Simulation summary

Sc4ZrZn [P4/mmm] by r2SCAN → width of hyperbolic range 0.00 eV, mean interband ε2 from 800 to 2500 nm 40
SnGa3Pt4Sr2 [P-4m2] by r2SCAN → width of hyperbolic range 0.00 eV, mean interband ε2 from 800 to 2500 nm 41